First-principles data

Formula, Symmetry, Case, Method, Remark, Result
rhombohedral NpHAt2, "R3m, No. 160", -, r²SCAN+rVV10, -, atomic volume 29.9 A^3/atom
monoclinic Au3PtCa3, "C2/m, No. 12", -, r²SCAN, -, formation energy per atom -0.83 eV/atom
orthorhombic SnSrS2, "Pmn21, No. 31", -, r²SCAN+rVV10, -, electron effective mass 0.28 mₑ
SrGa2Br8, C2/m, -, r²SCAN+rVV10, -, density-of-states mass of conduction electrons 0.47 mₑ; 300 K effective density of conduction-band states N_C 8e+18 cm⁻³; ΔE to next CB 0.57 eV; effective hole mass 4.3 mₑ; hole density-of-states effective mass 8.2 mₑ; effective density of states in the valence band at 300 K 5.8e+20 cm⁻³
hexagonal Mn2B5, "P63/mmc, No. 194", "(10-10) slab, spin-paired calculation", GGA-PBEsol, -, γ_surf 3.31 J/m2
monoclinic SrTiAs2O8, "C2/m, No. 12", p-type conduction, r²SCAN + SOC, -, Seebeck coefficient at 900 K and a carrier concentration of 1e+18 cm⁻³ 809 μV K⁻¹; Seebeck coefficient at 900 K and a carrier concentration of 1e+19 cm⁻³ 610 μV K⁻¹; Seebeck coefficient at 900 K and a carrier concentration of 1e+20 cm⁻³ 412 μV K⁻¹; Seebeck coefficient at 900 K and a carrier concentration of 1e+21 cm⁻³ 216 μV K⁻¹
MgMnTiO4, P4322, -, r²SCAN+U, -, calculated E_g^dir 2.20 eV
tetragonal Sn2Pt9Ni, "P4/mmm, No. 123", -, r²SCAN, -, volume magnetization μ_0M 0.14 T; Fermi-level spin polarization -6 %
LaScO3(001)/Au(111) interface, -, -, r²SCAN+rVV10, this method failed a lab check: a work of adhesion's change between two substrates, "work of separation W_sep 0.86 J/m2; min(W_sep, 2γ_metal) 0.86 J/m2; equilibrium wetting angle θ_eq 107 °"
ErCuGe, P63mc, -, r²SCAN, -, plasma energy ħω_p 2.02 eV; Fermi velocity v_F (rms) 4.89 ×10⁵ m/s; ρλ 64.7 ×10⁻¹⁶ Ω m²; plasma frequency along the direction where it is lowest 1.30 eV; plasma frequency along the direction where it is highest 2.29 eV; ρλ product along the best axis 51.5 ×10⁻¹⁶ Ω m²
tetragonal NiMoW2, "P4/mmm, No. 123", -, GGA-PBEsol, -, K_0 283 GPa
wolframite-type MoMgO4, -, molybdenum monovacancy, r²SCAN with HSE06 band edges, -, unpaired-electron count n_unp at a net charge of -2 2; unpaired-electron count n_unp at a net charge of -3 1; unpaired-electron count n_unp at a net charge of -6 0.00
rhombohedral MnBi2Cs4Cl12, "R-3m, No. 166", -, r²SCAN+U+rVV10, -, rms displacement of Cl along c at 298 K 0.185 Å; root-mean-square displacement of chlorine perpendicular to the c axis at 298 K 0.185 Å
orthorhombic Au4YCa, "Amm2, No. 38", -, r²SCAN, -, reflectivity (450 nm) 44 %; reflectivity (550 nm) 62 %; reflectivity (633 nm) 61 %; reflectivity (650 nm) 60 %
orthorhombic GaCdAsS, "Pca21, No. 29", -, AMSET (on r²SCAN's bands), -, electron mobility in the photodiode 992.3 cm² V⁻¹ s⁻¹; μ_p in the photodiode 81.7 cm² V⁻¹ s⁻¹
monoclinic MgPSe2S, "C2/m, No. 12", mobile electrons, HSE06 + SOC, -, maximum S²σ/τ at 300 K 17 ×10¹⁰ W/(m K² s); maximum S²σ/τ at 600 K 40 ×10¹⁰ W/(m K² s); maximum S²σ/τ at 900 K 61 ×10¹⁰ W/(m K² s)
tetragonal SiB4O8, "I-42m, No. 121", -, HSE, -, calculated band gap 7.33 eV
triclinic TiRbBr3, "P-1, No. 2", -, r²SCAN+U+rVV10, -, mean-field estimate of the ordering temperature 486 K; θ_CW -417 K; magnon energy bandwidth 213 meV; fastest spin-wave speed 59 km s⁻¹; slowest magnon speed 3.9 km s⁻¹
cubic NbHf3O, "Pm-3m, No. 221", -, r²SCAN, -, wavenumber shift per unit pressure of the highest-lying mode 6.2 cm-1/GPa; mode Grüneisen parameter of the highest-frequency phonon 2.10; lowest mode gamma of vibrations at 50 cm-1 or higher 1.27; volumetric elastic modulus 163 GPa
rhombohedral SnCdSSe, "R-3m, No. 166", -, HSE03, -, calculated E_g^dir 0.883 eV
rhombohedral AlInZn3Se6, "R3, No. 146", -, r²SCAN+D3(BJ), -, directional harmonic mean hole mass ⟨1/m_h*⟩⁻¹ 0.542 mₑ
cubic HgAu2Th, "Fm-3m, No. 225", -, r²SCAN, -, partial DOS of Th 6d states at E_F per eV and Th atom 0.96; partial DOS of Th 5f states at E_F per eV and Th atom 0.27; partial DOS of Au 5d states at E_F per eV and Au atom 0.069; partial DOS of Hg 5d states at E_F per eV and Hg atom 0.016
orthorhombic Au3P, "Pmmn, No. 59", -, r²SCAN, -, DOS at the Fermi level (SOC included) 0.28 per eV per atom
rhombohedral FeCuBi2O6, "R3, No. 146", -, r²SCAN+U, -, shear modulus μ 57 GPa; Young's modulus 147 GPa